DFT results

Within r²SCAN+rVV10 shifted to the HSE06 gap, Sn2SF2 (space group No. 12) is found to have a refractive index at long wavelengths of 2.50, an electronic permittivity of 6.27, a refractive index at 589 nm of 2.76, a birefringence at long wavelengths of 0.506, a birefringence at 589 nm of 0.732 and an onset of direct absorption at 1 per μm of 2.38 eV.
Conduction electrons in Ta3YO9 (space group No. 11) was studied in r²SCAN + SOC, where its Seebeck coefficient at 900 K (doping 1e+18 per cm³) equals -734 μV/K, its Seebeck coefficient at 900 K (doping 1e+19 per cm³) equals -536 μV/K, its Seebeck coefficient at 900 K (doping 1e+20 per cm³) equals -339 μV/K and its Seebeck coefficient at 900 K (doping 1e+21 per cm³) equals -153 μV/K.
Within r2SCAN meta-GGA, NaClO4 (space group Pnma) is found to have an energy above hull of 83 meV/atom, a cohesive energy of 2.92 eV/atom and a density of 2.67 g/cm³. When NaClO4 (Cmcm) is measured, the cohesive energy is 2.818 eV per atom. When NaClO4 (orthorhombic, Cmcm) is measured, the density is 2.5 g/cm³ (single crystal).
Within r2SCAN meta-GGA, Au4SrAs2 (space group No. 136) is found to have an interband ε2 (0.5 eV) of 30, an interband ε2 (0.75 eV) of 21, an interband ε2 (1 eV) of 20, an interband ε2 (1.25 eV) of 27, an interband ε2 (1.5 eV) of 23 and an interband ε2 (2 eV) of 17.
LiK2P (space group No. 63) was studied in r²SCAN+rVV10, where its field gradient Vzz (K) equals -1.56 ×10²¹ V/m², its field gradient's asymmetry (K) equals 0.67, its quadrupole coupling size (K) equals 2.28 MHz, its highest NQR line (K) equals 1.22 MHz, its field gradient Vzz (Li) equals -0.50 ×10²¹ V/m² and its field gradient's asymmetry (Li) equals 0.05.
CuPtGaO4 (space group Imma) (at 300 K) was studied in r2SCAN meta-GGA, where its lattice thermal conductivity (a) equals 6.8 W/(m K), its lattice thermal conductivity (b) equals 8.4 W/(m K) and its lattice thermal conductivity (c) equals 6.6 W/(m K).
a (101)-oriented SnBeSb2 surface (space group No. 122) (terminated by Sn over Sb, from the bulk band edges) was studied in HSE06 hybrid DFT, where its surface electron affinity equals 3.98 eV.
The neutral point defect v_Zr in FeZr6Sb2 (space group No. 189) (site 3g at 0.76 0 0.5, Zr-rich) was studied in r2SCAN meta-GGA, where its unrelaxed formation energy equals 3.03 eV and its change of net moment equals 1.5 μB.
Within r2SCAN meta-GGA, PdZrSi (space group No. 62) is found to have a resistivity times mean free path along worst axis of 193 ×10⁻¹⁶ Ω m².
Within r2SCAN meta-GGA, a (151)-oriented Ga3In2Na5O10 surface (space group No. 12) is found to have a surface ionization energy of 5.23 eV.
Within r²SCAN+rVV10, NpTl2LiSe4 (space group No. 10) is found to have a sizes of spin moments (with spin-orbit coupling, Np) of 2.51 μB and a sizes of spin moments (with spin-orbit coupling, Se) of 0.11 μB.
Zr3ScF15 (space group No. 167) was studied in r2SCAN meta-GGA, where its electron Frohlich coupling equals 11.1 and its mean longitudinal polar phonon equals 70 meV.